Cu5Co13O24 in I-4m2; r2SCAN+U; cell volume 778.7 Å³; number of formula units Z 2
Br2 F5 K3 V2 in I4/mmm; r2SCAN+U; cell volume V (Z = 2) 442.3 Å³; volume per atom 18.43 Å³
Ge1 I4 Si3 Te4 in P1; r2SCAN+D3(BJ); unit-cell volume 430.6 Å³; number of atoms in the cell 12
S1 Sn1 Te1 in Cm; rVV10; unit cell volume (Z = 8) 745.3 Å³